First-principles data

With PBEsol+DMFT, we obtain for the (100) surface of As2BaIrNi in No. 119 (slab thickness = 4.0 Å) a linear specific heat coefficient γ of 12.275 mJ/(mol K²). With r2SCAN, we obtain for Ca2Rh3Sn5 in No. 36 a formation energy relative to the convex hull of 45 meV atom⁻¹, a cohesive energy (E_coh) of 4.30 eV per atom, a density of states at the Fermi energy of 0.54 per eV per atom, a bare electronic specific heat coefficient γ of 12.7 mJ/(mol K²), a ρ of 7.68 g/cm3 and a heat of formation with spin-orbit effects included of -0.618 eV per atom. With PBEsol, we obtain for GaNSc3 in No. 221 a lowest optical phonon frequency at Γ (imaginary shown as negative) of 150.7 cm^-1, an isotropically averaged linear thermal expansion coefficient (TEC) at 300 K of 8.031 ppm/°C, a mean Gruneisen parameter ⟨γ⟩ (300 K) of 1.310, an isobaric heat capacity Cp at T = 300 K of 109.65 J/(mol K) and a 298.15 K entropy of 124.75 J/(mol K). Calculations on Au3Ca8Pt2 in No. 65 with r2SCAN yield a formation energy relative to the convex hull of 56 meV atom⁻¹, a cohesive energy (E_coh) of 3.69 eV per atom, a density of states at the Fermi energy of 0.54 per eV per atom, a bare electronic specific heat coefficient γ of 16.5 mJ/(mol K²), a ρ of 6.11 g/cm3 and a heat of formation with spin-orbit effects included of -0.742 eV per atom. Calculations on In2NbNi9 in No. 123 with r2SCAN yield a formation energy relative to the convex hull of 19 meV atom⁻¹, a cohesive energy (E_coh) of 4.57 eV per atom, a density of states at the Fermi energy of 0.54 per eV per atom, a bare electronic specific heat coefficient γ of 15.4 mJ/(mol K²) and a ρ of 9.50 g/cm3. Calculations on Tl2AgCuCl6 in I4/mmm with r²SCAN+rVV10 yield a formation energy relative to the convex hull of 10 meV atom⁻¹, a cohesive energy (E_coh) of 2.93 eV per atom, a density of states at the Fermi energy of 0.20 per eV per atom, a bare electronic specific heat coefficient γ of 4.8 mJ/(mol K²), a ρ of 5.57 g/cm3 and a heat of formation with spin-orbit effects included of -0.905 eV per atom. Calculations on Co4CuMo in No. 97 with PBEsol+DMFT yield a linear specific heat coefficient γ of 51.828 mJ/(mol K²). With r²SCAN+rVV10, we obtain for AuRh2Te3Y6 in No. 12 a formation energy relative to the convex hull of 81 meV atom⁻¹, a cohesive energy (E_coh) of 5.26 eV per atom, a density of states at the Fermi energy of 0.48 per eV per atom, a bare electronic specific heat coefficient γ of 13.4 mJ/(mol K²), a ρ of 6.84 g/cm3 and a heat of formation with spin-orbit effects included of -1.172 eV per atom. Calculations on CaPd7Sb2 in I4/mmm with r2SCAN yield a formation energy relative to the convex hull of 79 meV atom⁻¹, a cohesive energy (E_coh) of 4.07 eV per atom, a density of states at the Fermi energy of 0.34 per eV per atom, a bare electronic specific heat coefficient γ of 8.0 mJ/(mol K²), a ρ of 9.28 g/cm3 and a heat of formation with spin-orbit effects included of -0.474 eV per atom. Calculations on ScPd7As2 in I4/mmm with r2SCAN yield a formation energy relative to the convex hull of 23 meV atom⁻¹, a cohesive energy (E_coh) of 4.45 eV per atom, a density of states at the Fermi energy of 0.40 per eV per atom, a bare electronic specific heat coefficient γ of 9.5 mJ/(mol K²) and a ρ of 9.57 g/cm3. Calculations on PPb3Zr5 in No. 193 with r2SCAN yield a formation energy relative to the convex hull of 0.0 meV atom⁻¹, a cohesive energy (E_coh) of 5.20 eV per atom, a density of states at the Fermi energy of 0.48 per eV per atom, a bare electronic specific heat coefficient γ of 10.17 mJ/(mol K²), a ρ of 9.32 g/cm3 and a heat of formation with spin-orbit effects included of -0.732 eV per atom. Calculations on AsLaRh2Sn in No. 129 with r2SCAN yield a formation energy relative to the convex hull of 36 meV atom⁻¹, a cohesive energy (E_coh) of 5.13 eV per atom, a density of states at the Fermi energy of 0.42 per eV per atom, a bare electronic specific heat coefficient γ of 4.90 mJ/(mol K²), a ρ of 8.75 g/cm3 and a heat of formation with spin-orbit effects included of -0.944 eV per atom. Calculations on F6NbV in No. 2 with r²SCAN+U yield a heat capacity Cv at 50 K of 36.0 J/(mol K), a heat capacity Cv at 100 K of 86.4 J/(mol K), a heat capacity Cv at 200 K of 143.2 J/(mol K), a heat capacity Cv at 298 K of 168.0 J/(mol K), a heat capacity Cv at 600 K of 190.4 J/(mol K) and a heat capacity Cv at 1000 K of 196.0 J/(mol K). With PBEsol+DMFT, we obtain for KO3Ru in No. 166 a linear specific heat coefficient γ of 8.080 mJ/(mol K²). With PBEsol+DMFT, we obtain for MoTa4W in No. 65 a linear specific heat coefficient γ of 13.284 mJ/(mol K²). Calculations on SeTi3 in No. 82 with PBEsol+DMFT at 600 K with a fixed double counting yield a percentage of magnetic-ion-derived states at the poorer edge of the DMFT gap Eg, reported as 0 if Eg is zero or set by a wide band of 0.00 % and an electronic heat capacity coefficient by DMFT of 9.48 mJ/(mol K²).